First-principles data

With rev-vdW-DF2, we obtain for rhombohedral germanium selenide a volume of the unit cell (hexagonal axes, 6 atoms) of 138.2 Å³.

With LDA, we obtain for CsNO2 (Cm) a volume of the conventional unit cell (8 atoms) of 167.7 Å³ and a volume per atom of 20.97 Å³.

With r2SCAN+U, we obtain for RbK2CrF6 (P2_1/c, No. 14) a volume of the conventional unit cell (20 atoms) of 342.4 Å³.

Calculations on MgZn2-type ZrRu2 with r²SCAN yield a cell volume (Z = 4) of 196.3 Å³.

Calculations on Ru5Rh7 (P3m1) with r²SCAN yield a unit cell volume of 163.6 Å³ and a number of atoms in the cell of 12.

With r²SCAN, we obtain for ZrTa2MoSi2 (Fmm2, No. 42) a cell volume (Z = 4) of 393.1 Å³.

Calculations on Ge3Sn (R3m, No. 160) with GFN1-xTB (tight binding) yield a volume of the conventional unit cell (hexagonal axes) of 314.3 Å³, a number of atoms in the cell of 12 and a volume per atom of 26.19 Å³.

With PBEsol, we obtain for AuSbTe2 (Cmmm, No. 65) a volume of the unit cell (Z = 2) of 208.9 Å³.

Calculations on ZrIr7 (Fm-3m) with r²SCAN yield a unit cell volume (32 atoms) of 475.9 Å³.

With LDA, we obtain for CuTlAl (Fmmm, No. 69) a conventional cell volume (Z = 8) of 451.7 Å³.

With r2SCAN+rVV10, we obtain for ZnAlSbTe (Pmn2_1, No. 31) a volume of the unit cell of 229.2 Å³ and a number of formula units Z of 2.

Calculations on Ba2Ti3O8 (P4bm, No. 100) with r²SCAN yield a cell volume V of 431.1 Å³ and a number of atoms in the cell of 26.